Simulation summary

KNbO3/Ba0.5Sr0.5Zr0.25Ti0.75O3 on K0.5Ag0.5NbO3(001) was studied in a dielectric-dependent hybrid + SOC, where its hole barrier from the first layer into the second equals -0.082 eV, its calculated first layer's gap equals 2.931 eV and its calculated second layer's gap equals 3.548 eV.
the AgTa0.25Nb0.75O3/KTaO3 interface, (001) orientation, at the in-plane lattice constant of AgTa0.25Nb0.75O3 was studied in a dielectric-dependent hybrid + SOC, where its hole barrier from the first layer into the second equals 0.856 eV, its calculated first layer's gap equals 2.465 eV and its calculated second layer's gap equals 3.830 eV.